Calculated properties

Q: What does DFT (LDA) give for monoclinic RbKTl2Br4 (space group No. 10)?
A: The cell volume V is 273.3 Å³ and the number of atoms in the cell is 8.

Task: estimate the DFT-PBE result for rock-salt RbI (space group Fm-3m).
Answer: unit cell volume (Z = 4) 420.4 Å³

Task: estimate the r²SCAN+rVV10 result for tetragonal Zn2SiTe4 (space group No. 121).
Answer: volume of the unit cell 416.9 Å³, number of atoms in the cell 14 and volume per atom 29.78 Å³

Q: What does r²SCAN+D3(BJ)-ATM give for InAl3N4 (space group P3m1)?
A: The volume of the unit cell (8 atoms) is 92.37 Å³.

Q: What does r²SCAN+U give for monoclinic KBaMnO3 (space group No. 11)?
A: The unit-cell volume is 216.2 Å³ and the number of atoms in the cell is 12.

Q: What does r²SCAN0 give for rhombohedral ScInF6 (space group No. 148)?
A: The unit cell volume (hexagonal axes) is 380.9 Å³ and the number of atoms in the cell is 24.

Q: What does DFT (r2SCAN) give for tetragonal CaZnGa6 (space group No. 123)?
A: The unit cell volume is 153.2 Å³ and the number of formula units Z is 1.

Task: estimate the PBE+U result for trigonal Ag3Mn2FeO6 (space group No. 164).
Answer: cell volume (12 atoms) 156.2 Å³

Q: What does r²SCAN+U give for monoclinic LiNi2MnO4 (space group No. 15)?
A: The unit cell volume (32 atoms) is 290.9 Å³ and the volume per atom is 9.090 Å³.

Task: estimate the hybrid DFT (HSE06) result for tetragonal NiAgTe (space group No. 129).
Answer: volume of the unit cell 111.0 Å³ and number of formula units Z 2

Q: What does r²SCAN+D3(BJ) give for tetragonal In2Ga3Sb5 (space group No. 119)?
A: The cell volume V is 616.6 Å³, the number of formula units Z is 2 and the volume per atom is 30.83 Å³.

Task: estimate the DFT (r2SCAN) result for tetragonal Sr4In2C (space group No. 141).
Answer: conventional cell volume (28 atoms) 898.9 Å³ and volume per atom 32.10 Å³

Q: What does DFT (r2SCAN) give for tetragonal Zn2SiSe4 (space group No. 82)?
A: The unit cell volume (14 atoms) is 326.1 Å³ and the volume per atom is 23.29 Å³.

Task: estimate the DFT-PBEsol result for rhombohedral AuCu5Sn6 (space group No. 148).
Answer: unit cell volume (hexagonal axes) 684.6 Å³, number of atoms in the cell 36 and volume per atom 19.02 Å³

Q: What does MS-B86bl give for monoclinic VH4O2ICl (space group No. 8) (remark: not the ground state; doubtful: it relaxed to a cell whose proportions differ from the given one's by over 8%)?
A: The volume of the conventional unit cell is 315.2 Å³, the number of atoms in the cell is 18 and the volume per atom is 17.51 Å³.

Task: estimate the Stillinger-Weber (force field) result for monoclinic Cd2Hg8SeS3Te6 (space group No. 6).
Answer: unit cell volume 606.8 Å³ and number of formula units Z 1

Q: What does DFT (r2SCAN) give for orthorhombic TaNbN2 (space group No. 25)?
A: The cell volume is 86.73 Å³, the number of formula units Z is 2 and the volume per atom is 10.84 Å³.

Task: estimate the DFT (r2SCAN) result for orthorhombic Y2Au3Sn (space group No. 25).
Answer: unit cell volume (Z = 1) 134.7 Å³

Task: estimate the r²SCAN+SOC result for Ta3Au2 (space group I4/mmm).
Answer: unit cell volume 174.8 Å³ and number of formula units Z 2

Q: What does DFT (r2SCAN) give for monoclinic La47MgNi15O (space group No. 8)?
A: The unit-cell volume is 3867 Å³ and the number of atoms in the cell is 128.

Task: estimate the r²SCAN+rVV10 result for Np2Se5 (space group P42/nmc).
Answer: cell volume (Z = 2) 323.8 Å³

Task: estimate the DFT (r2SCAN) result for orthorhombic Mn3RhPt4 (space group No. 65).
Answer: unit-cell volume 233.9 Å³ and number of atoms in the cell 16

Task: estimate the hybrid DFT (HSE06) result for SnGeO4 (space group Cmmm).
Answer: unit cell volume (12 atoms) 127.3 Å³

Task: estimate the PET-MAD-S 1.6 (machine-learned potential) result for orthorhombic PtAgCuAl (space group No. 47).
Answer: unit cell volume (Z = 1) 57.73 Å³